Calculated properties

r2SCAN gives HfCrRuAl in #216 a first-neighbor distance r(Cr–Al) of 2.72 angstrom and a first-neighbor distance r(Hf–Ru) of 2.72 angstrom.

r2SCAN gives OsSi4P4 in #1 a lowest zone-center optical phonon frequency (negative if imaginary) of 188.8 cm-1, an orientationally averaged electronic relative permittivity εr,∞ of 13.15 and a n∞ (orientational average) of 3.627.

RPBE predicts that a (10-14)-oriented ordered Hf0.5Zr0.5C surface in #166 (remark: on (10−14), O next to Hf, H to C and Hf) has a ΔE‡(H2O* dissociation, RPBE) of 0.34 eV and a RPBE transition-state energy for H2O dissociation of -0.026 eV.

r2SCAN+rVV10 gives amorphous Si18Te82 (remark: a learned potential made the glass) a density ρ of 5.05 g cm⁻³.

derived from perturbation theory for the dielectric response (r2SCAN) predicts that Li2Sn2Te3 in #166 has a highest principal index of refraction of 4.16 and an average Born effective charge of Sn of 4.79 e.

HSE06 gives a (021)-oriented AsTeS3 surface in #14 (S termination above S and As2S, from the bulk band edges) a CBM depth below vacuum of 4.93 eV.

Boltzmann equation in r2SCAN+U gives V3(BO3)2 in #58 (temperature: 300) an average phonon linewidth-to-frequency ratio at 300 K from the Boltzmann transport equation with r2SCAN+U of 0.81 % and a coherence fraction κC/κL at 300 K (r2SCAN+U, BTE) of 1.49 %.

r2SCAN predicts that Ca2IrZn6 in #164 has a ħω_p (intraband, unscreened) of 4.57 eV, a lowest of the three principal unscreened plasma energies of 4.43 eV, an energy of the lowest plasmon mode of 12.06 eV, a plasmonic quality factor −ε1/ε2 at 633 nm of 0.53, a total solar absorptance of an opaque surface of 32 % and a daylight transmittance of a 10 nm film of 25 %.